DFT results

Within MACE-MPA-0 (machine-learned potential), V6C3N (space group R3, rhombohedral) is found to have an E_f of -0.67 eV per atom.
Zr5Sc (space group Amm2, orthorhombic) was studied in r2SCAN, where its number of electrons per f.u. not assigned to any atom equals 0.04.
Within HSE06+SOC, p-type carriers in Hf4Ca4O11 (space group Pm, monoclinic) is found to have a Seebeck coefficient at 600 K and a carrier concentration of 1e+18 cm⁻³ of 544 uV/K, a Seebeck coefficient at 600 K and a carrier concentration of 1e+19 cm⁻³ of 348 uV/K, a Seebeck coefficient at 600 K and a carrier concentration of 1e+20 cm⁻³ of 168 uV/K and a Seebeck coefficient at 600 K and a carrier concentration of 1e+21 cm⁻³ of 65 uV/K.
Within DD-RSH-CAM, the point defect La_{Sr} in Au2SrO4 (space group I41/a, tetragonal) (remark: further charges may be stable) is found to have a (+1/0) thermodynamic transition level above the valence band edge of 3.34 eV and a (+1/0) thermodynamic transition level below the conduction band edge of 0.87 eV.
Ho6Ni2Sn (space group Immm) was studied in r2SCAN, where its worst-axis resistivity scaling figure of merit ρ0 × λ equals 39.6 ×10⁻¹⁶ Ω m².
PdCoO2 on 4H-SiC(000-1) was studied in r2SCAN, where its interface energy equals -4.16 J/m^2.
Within r2SCAN, the (100) facet of Co3C (space group Pnma, orthorhombic) (outermost layer Co, subsurface C) is found to have a work function of 4.16 eV.
a Hf0.7Sr0.3O1.7/4H-SiC stack was studied in r2SCAN with hybrid band edges (remark: a learned potential made the glass), where its valence-band offset ΔEv (barrier for holes) equals 2.523 eV.